DFT results

[r2SCAN] ErRh₃Si₂ (space group P6/mmm, hexagonal): mean Bader charge (Er) = 1.77 e, mean Bader charge (Rh) = -0.99 e, mean Bader charge (Si) = 0.60 e
[r2SCAN] CaPd₆Bi₆ (space group Immm, orthorhombic): mean Bader charge (Ca) = 1.37 e, mean Bader charge (Pd) = -0.38 e, mean Bader charge (Bi) = 0.15 e
[r2SCAN] Sc₂FeGa (space group P4/mmm, tetragonal): mean Bader charge (Sc) = 1.39 e, mean Bader charge (Fe) = -1.44 e, mean Bader charge (Ga) = -1.34 e
[r2SCAN] Fe₂Ni₉Sb (space group P4/mmm, tetragonal): mean Bader charge (Fe) = 0.54 e, mean Bader charge (Ni) = -0.15 e, mean Bader charge (Sb) = 0.29 e
[r2SCAN] SrMgAu₂Ge (space group Imm2, orthorhombic): mean Bader charge (Sr) = 1.43 e, mean Bader charge (Mg) = 1.57 e, mean Bader charge (Au) = -1.13 e, mean Bader charge (Ge) = -0.74 e
[r2SCAN] SrNb₂O₆ (space group P3̄1m, trigonal): mean Bader charge (Sr) = 1.72 e, mean Bader charge (Nb) = 2.86 e, mean Bader charge (O) = -1.24 e
[r2SCAN] Cr₂Mn₄Ga₃N₃ (space group C2/c, monoclinic): mean Bader charge (Cr) = 1.11 e, mean Bader charge (Mn) = 0.97 e, mean Bader charge (Ga) = -0.43 e, mean Bader charge (N) = -1.60 e
[r2SCAN+rVV10] C₂₂H₁₂Cl₂N₂O (space group P1̄, triclinic): mean Bader charge (C) = 0.14 e, mean Bader charge (H) = 0.10 e, mean Bader charge (O) = -1.18 e, mean Bader charge (N) = -1.33 e, mean Bader charge (Cl) = -0.25 e
[r2SCAN+rVV10] NaClO2·3H2O (space group P-1): mean Bader charge (Na) = 0.89 e, mean Bader charge (H) = 0.62 e, mean Bader charge (Cl) = 0.98 e, mean Bader charge (O) = -1.12 e
[r2SCAN] Zr₃CuGa₃ (space group C2/m, monoclinic): mean Bader charge (Zr) = 1.39 e, mean Bader charge (Cu) = -0.77 e, mean Bader charge (Ga) = -1.13 e
[r2SCAN] ScZr₃Mo₈ (space group R3m, rhombohedral): mean Bader charge (Sc) = 1.53 e, mean Bader charge (Zr) = 1.40 e, mean Bader charge (Mo) = -0.72 e
[r2SCAN] Sr₂PdPt₂ (space group Immm, orthorhombic): mean Bader charge (Sr) = 1.37 e, mean Bader charge (Pd) = -0.60 e, mean Bader charge (Pt) = -1.07 e
[r2SCAN] RhIrIn₄ (space group P4/mmm, tetragonal): mean Bader charge (Rh) = -0.79 e, mean Bader charge (Ir) = -1.20 e, mean Bader charge (In) = 0.50 e
[r2SCAN+rVV10] C₁₅H₁₅NO₆S (space group P1̄, triclinic): mean Bader charge (C) = 0.28 e, mean Bader charge (H) = 0.10 e, mean Bader charge (O) = -1.26 e, mean Bader charge (N) = -1.34 e, mean Bader charge (S) = 3.14 e
[r2SCAN] Gd₂Bi₂O₇ (space group Fd3̄m, cubic): mean Bader charge (Gd) = 2.22 e, mean Bader charge (Bi) = 2.20 e, mean Bader charge (O) = -1.26 e
[r2SCAN+rVV10] C₁₀H₁₄Cl₄ (space group P2₁, monoclinic): mean Bader charge (C) = 0.05 e, mean Bader charge (H) = 0.05 e, mean Bader charge (Cl) = -0.30 e